Computed values

Ni7O8 [Fm-3m, no. 225]
functional: r2SCAN+U
magnetic moment: 0.00 μB/formula unit

Rb2NaRhCl6 [Fm-3m, no. 225]
functional: PBE
magnetic moment: 0.00 μB/formula unit

KZr2Se4 [P2/m]
functional: PBE
magnetic moment: 0.00 μB/formula unit

MnZnF4 [P21212, no. 18]
functional: r2SCANh
remark: another spin order may be lower
magnetic moment: 5.00 μB/formula unit

ThOI2 [P63/mmc, no. 194]
functional: HSE06+D3
magnetic moment: 0.00 μB/formula unit

Th5ScSi4 [P4/m]
functional: r2SCAN
magnetic moment: 0.00 μB/formula unit

PbLu2O2 [I4/mmm, no. 139]
functional: r2SCAN
magnetic moment: 0.00 μB/formula unit

Na2MnGe2Se6 [I4/mcm, no. 140]
functional: revPBE
remark: in its own antiferromagnetic order
magnetic moment: 0.00 μB/formula unit

CaScMn2O6 [Pmn21]
functional: PBE+U
remark: another spin order may be lower
magnetic moment: 7.0 μB/formula unit

RuFe2Co3 [P4/mmm, no. 123]
functional: PBEsol
remark: doubtful; another spin order may be lower
magnetic moment: 10.16 μB/formula unit

Fe2PtCo [Pmmm]
functional: r2SCAN
remark: another spin order may be lower
magnetic moment: 7.99 μB/formula unit

Rb2CeF6 [Fm-3m, no. 225]
functional: r2SCAN+U
magnetic moment: 0.00 μB/formula unit

CoRhIr [Imm2, no. 44]
functional: r2SCAN
magnetic moment: 2.02 μB/formula unit

Ca3Cr2Ti3O12 [Ia-3d, no. 230]
functional: r2SCAN+U
remark: the magnetic order is undecided
magnetic moment: 1.50 μB/formula unit

Ir6Sn3B2Sb2 [P-62m, no. 189]
functional: r2SCAN
magnetic moment: 0.00 μB/formula unit

KPO3 [Pnma, no. 62]
functional: r2SCAN
magnetic moment: 0.00 μB/formula unit

RuCo2Ni2Al5 [Amm2]
functional: r2SCAN
remark: another spin order may be lower
magnetic moment: 1.48 μB/formula unit

Sn5O9 [P2/m]
functional: r2SCAN
magnetic moment: 0.00 μB/formula unit

NaLiBa2F6 [Fm-3m]
functional: r2SCAN
magnetic moment: 0.00 μB/formula unit

K2CuMnF6 [P4mm]
functional: PBE+U
magnetic moment: 0.00 μB/formula unit

CuInF4 [R-3m, no. 166]
functional: LDA
magnetic moment: 0.12 μB/formula unit

BiSbTe3 [P2/m, no. 10]
functional: optB86b-vdW
magnetic moment: 0.00 μB/formula unit

MoFe4 [I4/m, no. 87]
functional: r2SCAN
magnetic moment: 8.97 μB/formula unit

VFe [Pm-3m, no. 221]
functional: BLYP
remark: doubtful
magnetic moment: 0.85 μB/formula unit

WIrCo2 [Amm2, no. 38]
functional: TASK
remark: another spin order may be lower
magnetic moment: 1.85 μB/formula unit

Sr2CrRuO6 [I4/m, no. 87]
functional: r2SCAN+U
magnetic moment: 0.00 μB/formula unit

Zn3O2Se [Cmc21]
functional: r2SCAN+rVV10
magnetic moment: 0.00 μB/formula unit

Ta2MoC2 [P4/nmm, no. 129]
functional: r2SCAN
magnetic moment: 0.00 μB/formula unit

NaCu2NbS4 [Ama2, no. 40]
functional: r2SCAN
magnetic moment: 0.00 μB/formula unit

RhAuAg4 [Pmmm, no. 47]
functional: PBEsol+SOC
magnetic moment: 0.33 μB/formula unit

Lu2Co17B3 [R-3m, no. 166]
functional: PBE
remark: another spin order may be lower
magnetic moment: 21.1 μB/formula unit

V3Te4 [C2/m, no. 12]
functional: PBEsol
remark: other calculations of this phase find no net moment
magnetic moment: 2.02 μB/formula unit